Calculations on a Br dopant on a S site (Br_S) in orthorhombic silicon disulfide (1 out of 32) with PBEsol+D3(BJ) yield a net spin moment of the cell of 1 μB and a largest spin moment on one atom of 0.136 μB.
With DFT-PBEsol, we obtain for Si substituting for O (3-fold site) in orthorhombic CaZrO3 in Pnma (1 in 24) a net spin moment of the cell of 2 μB.
Calculations on Mn substituting for Si in Ba3SiO5 in I4/mcm (1 in 4) with r2SCAN+rVV10 yield a net spin moment of the cell of 3 μB and a largest spin moment on one atom of 2.339 μB.
Calculations on a neutral vacant Fe site (Va_Fe) in Fe3GaSn2 intermetallic in P6/mmm (36-site supercell) with r2SCAN+rVV10 yield a net spin moment of the cell of 2.073 μB and a largest spin moment on one atom of 2.553 μB.
With MN15-L, we obtain for Rh substituting for Cu in Cu2ZnSnSe4 in I-42m (25% Rh) a net spin moment of the cell of 2.042 μB and a largest spin moment on one atom of 1.325 μB.
With optB88-vdW, we obtain for a Ge dopant on an Al site (Ge_Al) in cobalt aluminum sulfide (CoAl2S4) in I4_1/amd (1 out of 8) (remark: not the ground state) a net spin moment of the cell of 11 μB and a largest spin moment on one atom of 2.231 μB.
Calculations on a Nb dopant on a Zr site (Nb_Zr) (site 3 of 6) in zirconium oxide (Zr6O11) in Pmm2 (x_Nb = 16.7%) with DFT-PBEsol yield a net spin moment of the cell of 0.946 μB and a largest spin moment on one atom of 0.565 μB.
Calculations on a neutral vacant Ca site (Va_Ca) in matlockite-type calcium hydride chloride (48-site supercell) with DFT-r2SCAN yield a net spin moment of the cell of 2 μB and a largest spin moment on one atom of 0.247 μB.
With DFT-HSE06, we obtain for a neutral vacant Ga site (Va_Ga) (site 2 of 7) in Ga7P3AsSb3 in P1 (42-site supercell) (remark: doubtful) a net spin moment of the cell of 1 μB.
Calculations on a Ge dopant on a B site (Ge_B) in Ca3BPO3 in P6_3/mmc (1 out of 6) with DFT (LDA) yield a net spin moment of the cell of 1.002 μB and a largest spin moment on one atom of 0.170 μB.
With TPSS, we obtain for a neutral Cs vacancy in Cs2TeCl4Br2 in I4/mmm (36-atom cell) (remark: doubtful: the moment doesn't fit the electron count, so bands are partly filled on this k-mesh) a net spin moment of the cell of 0.750 μB and a largest spin moment on one atom of 0.030 μB.
Calculations on a neutral vacant Se site (Va_Se) (site 2 of 5) in Hf2SnSSe5 in P3m1 (36-site supercell) with DFT (LDA) (remark: doubtful: the moment doesn't fit the electron count, so bands are partly filled on this k-mesh) yield a net spin moment of the cell of 1.147 μB and a largest spin moment on one atom of 0.287 μB.
Calculations on a Hf dopant on a Sc site (Hf_Sc) in ScSi2TaO8 in I-4 (1 out of 4) with r2SCAN+D3(BJ)-ATM yield a net spin moment of the cell of 1 μB and a largest spin moment on one atom of 0.139 μB.
With DFT-r2SCAN, we obtain for an O dopant on a F site (O_F) (2-fold site) in sodium silver thallium fluoride (NaAgTl2F6) in R3 (1 out of 18) a net spin moment of the cell of 1 μB and a largest spin moment on one atom of 0.479 μB.
Calculations on an Au dopant on a Cd site (Au_Cd) in cadmium tin selenide (Cd2SnSe4) in I-42m (1 out of 10) with DFT-PBEsol yield a net spin moment of the cell of 1 μB and a largest spin moment on one atom of 0.184 μB.
Calculations on neutral H in an interstitial position (H_i) in MnCr2GeS6 in R3 (30-site supercell) with SCAN+rVV10 yield a net spin moment of the cell of 32 μB and a largest spin moment on one atom of 4.320 μB.
Calculations on Zr substituting for Cu in 2H-CuAlO2 in P63/mmc (1 in 8) with DFT-r2SCAN (remark: doubtful: the moment doesn't fit the electron count, so bands are partly filled on this k-mesh) yield a net spin moment of the cell of 1.56 μB and a largest spin moment on one atom of 0.341 μB.
With rMS-RPBEl, we obtain for a neutral vacant Se site (Va_Se) (site 2 of 2) in Mo2VSe2Te4 in P3m1 (36-site supercell) a net spin moment of the cell of 4.054 μB and a largest spin moment on one atom of 1.221 μB.
Calculations on an As dopant on an O site (As_O) (2-fold site) in cobalt vanadium oxide (CoVO4) in Cmcm (1 out of 24) with DFT-PBEsol yield a net spin moment of the cell of 9 μB and a largest spin moment on one atom of 2.397 μB.
Calculations on a neutral Te vacancy in Li3HTeO4 in P21/m (36-atom cell) with r2SCAN+D3(BJ) yield a net spin moment of the cell of 2 μB and a largest spin moment on one atom of 0.817 μB.
Calculations on a Cl dopant on an O site (Cl_O) (2-fold site) in KLiSO4 (potassium lithium sulfate) in P6_3 (1 out of 24) with DFT-PBEsol yield a net spin moment of the cell of 1 μB and a largest spin moment on one atom of 0.185 μB.
With DFT-PBEsol, we obtain for a Ti dopant on a Mo site (Ti_Mo) (site 1 of 2) in beta-magnesium molybdate in C2/m (1 out of 4) a net spin moment of the cell of 2 μB and a largest spin moment on one atom of 0.513 μB.
With r2SCAN-L, we obtain for a W dopant on a Sn site (W_Sn) in Sr2SnO4 (strontium orthostannate) in Cmce (1 out of 4) a net spin moment of the cell of 2 μB and a largest spin moment on one atom of 1.430 μB.
Calculations on a neutral vacant S site (Va_S) (site 3 of 3) in TiSn3S6Se2 in P-3m1 (36-site supercell) with rVV10 (remark: doubtful: the moment doesn't fit the electron count, so bands are partly filled on this k-mesh) yield a net spin moment of the cell of 1.678 μB and a largest spin moment on one atom of 0.477 μB.
Calculations on a C dopant on a N site (C_N) (next to 1 Zr) in ordered BaZr0.5Ti0.5N2 in P4mm (1 out of 16) with mBEEF (remark: doubtful) yield a net spin moment of the cell of 1 μB.
With r2SCAN+D3(BJ)-ATM, we obtain for a Bi dopant on a S site (Bi_S) (site 3 of 3) in CdS (cadmium sulphide) in R3m (1 out of 12) (remark: doubtful: the moment doesn't fit the electron count, so bands are partly filled on this k-mesh) a net spin moment of the cell of 0.778 μB and a largest spin moment on one atom of 0.246 μB.
With SCAN, we obtain for a Ga dopant on a Si site (Ga_Si) in Mg2SiO4 (magnesium orthosilicate) in Cmc2_1 (1 out of 6) a net spin moment of the cell of 0.990 μB and a largest spin moment on one atom of 0.143 μB.
Calculations on a Sn dopant on a Sb site (Sn_Sb) in K4Cu2SbBi in Amm2 (1 out of 4) with mBEEF (remark: doubtful) yield a net spin moment of the cell of 0.500 μB and a largest spin moment on one atom of 0.124 μB.
With DFT-PBEsol, we obtain for a Pb dopant on a Sc site (Pb_Sc) in a sheet of ScPS4 (scandium thiophosphate) (1 out of 6) a net spin moment of the cell of 0.984 μB and a largest spin moment on one atom of 0.116 μB.
With DFT-PBEsol, we obtain for an Al dopant on a Ta site (Al_Ta) in wolframite-type scandium tantalate (1 out of 4) a net spin moment of the cell of 2 μB and a largest spin moment on one atom of 0.506 μB.
Calculations on a neutral vacant In site (Va_In) (site 3 of 5) in ordered In0.625Al0.375P in Cm (32-site supercell) with DFT-PBEsol (remark: doubtful: the moment doesn't fit the electron count, so bands are partly filled on this k-mesh) yield a net spin moment of the cell of 1.162 μB and a largest spin moment on one atom of 0.290 μB.
Calculations on a F dopant on an O site (F_O) in cesium potassium iridium oxide (Cs2KIrO6) in Fm-3m (1 out of 24) with DFT-PBEsol (remark: doubtful) yield a net spin moment of the cell of 0.250 μB and a largest spin moment on one atom of 0.085 μB.